First-principles data

Q: What does r2SCAN+U give for Al19CrO30 [No. 1]?
A: The computed electronic band gap Eg in the nonpolar reference state is 3.05 eV.

Task: estimate the r2SCAN result for YPt5Sn2 [No. 71].
Answer: bandgap calculated with spin–orbit coupling (SOC) 0.00 eV

Q: What does HSE06 give for chalcopyrite GaAlN2?
A: The computed direct gap Eg,dir is 4.238 eV.

Task: estimate the r2SCAN result for YCrC2 [No. 194].
Answer: d(log moment)/d(log volume) 2.92 and B 153 GPa

Task: estimate the r2SCAN+U result for ZrVO3 [No. 161] (remark: without scattering by spins).
Answer: r2SCAN+U phonon thermal conductivity in the a direction at 300 K from Boltzmann transport theory 14.76 W/(m·K), κ_lat,b (300 K, BTE, r²SCAN+U) 14.76 W/(m·K), κph ∥ c (300 K, BTE, r2SCAN with Hubbard U) 19.69 W/(m·K), phonon thermal conductivity κph in the direction where it is highest, from the Boltzmann equation with r2SCAN+U at 300 K 19.69 W/(m·K) and r2SCAN+U BTE mean phonon thermal conductivity at 300 K neglecting phonon-isotope scattering 16.60 W/(m·K)

Task: estimate the r2SCAN result for MoIr [No. 123].
Answer: ⟨q_Bader⟩(Mo) 0.87 e and ⟨q_Bader⟩(Ir) -0.87 e

Task: estimate the r2SCAN+rVV10 result for the (110) Ba3TiS5 surface [No. 140] (top layer half a layer of Ba2S2, then Ba).
Answer: mean of the two principal surface stresses (tension positive) -0.1 N/m

Task: estimate the LAK result for K2CaH4 [No. 139].
Answer: heat of formation -0.45 eV/atom

Task: estimate the r2SCAN result for AgTaO2F2 [No. 11].
Answer: energy separation ΔE to the next valence band 0.08 eV

Q: What does a fit to the RPA's screening (on r2SCAN's bands) give for chalcopyrite AGS?
A: The range-separation parameter μ is 1.27 Å⁻¹.

Task: estimate the r2SCAN result for the (100) surface of LiAlSi [F-43m] (ending in half a plane of Si over LiAl, from the bulk band edges).
Answer: surface EA 4.48 eV

Q: What does r2SCAN+rVV10 with HSE06 band edges give for Pm-3m HoRh(110) on Fd-3m ZnGa2O4(110) (remark: this method failed a lab check: a barrier's change between two metals on one substrate; 4f levels left out)?
A: The ΦBn is 0.574 eV and the ΦBp is 3.85 eV.

Task: estimate the r2SCAN result for Sc2O2S [P63/mmc].
Answer: electron Fröhlich coupling constant 1.44, electron-polaron binding energy Eb 101 meV, polaron mass for electrons 1.1 m₀ and average longitudinal optical (LO) phonon energy 69 meV

Task: estimate the r2SCAN+rVV10 with HSE06 band edges result for ZnSe (110) on ZnSnAs2 (110) (remark: not checked against measurements).
Answer: valence band lineup (ZnSe measured from ZnSnAs2) -0.96 eV and conduction band lineup (ZnSe measured from ZnSnAs2) 0.74 eV

Q: What does r2SCAN give for NdPtAl [Pnma]?
A: The worst-axis ρ0λ is 25.4 ×10⁻¹⁶ Ω m².

Q: What does r2SCAN-L give for SrPtSbAs [No. 8] (remark: doubtful: it includes the strain energy of another functional's geometry)?
A: The heat of formation is -0.77 eV/atom.